DFT results

Calculations on BiSeI [P21/m] with r2SCAN+D3(BJ) yield a cell volume of 216.2 Å³ and a number of formula units Z of 2.
With EAM (force field), we obtain for AgCu$_2$Al$_3$ [P-3m1] a cell volume of 92.95 Å³ and a number of atoms in the cell of 6.
Calculations on BiZnO$_2$Cl [P2$_1$/m] with HSE06+D3 yield a cell volume (Z = 2) of 174.3 Å³.
With PBE, we obtain for LiNd$_2$AgBi$_4$ [P-4m2] a cell volume of 223.9 Å³ and a number of formula units Z of 1.